Simulation summary

1. Ra₃MnO₅ (I4/mcm): r²SCAN+U shifted to the HSE06 gap n_∞ 2.00, ion-clamped dielectric constant 4.01, RI at 589 nm 2.07, optical birefringence (λ → ∞) 0.059, birefringence Δn at 589 nm 0.066, direct absorption onset at α = 1 μm⁻¹ 2.72 eV
2. amorphous N55Si45 at 2.443 g/cm³: r²SCAN+rVV10 (remark: a learned potential made the glass; this method failed its lab check; its conductivities tend to be low) thermal conductivity (Allen-Feldman, 300 K) 1.07 W/m·K, D_th at 300 K 0.612 mm²/s
3. Ho₅Pt₃ (P6₃/mcm): r²SCAN holmium 5d occupation number per atom 2.1, centre of gravity of the occupied Ho 5d states with respect to the Fermi energy -2.45 eV, platinum 5d occupation number per atom 9.0, centre of gravity of the occupied Pt 5d states with respect to the Fermi energy -3.81 eV
4. Ta₂AuAl (P4/mmm), (110) surface plane, 4.0 Å thick layer: r²SCAN+rVV10 (remark: doubtful: it includes the strain energy of another functional's geometry) surface formation energy 2.27 J m⁻²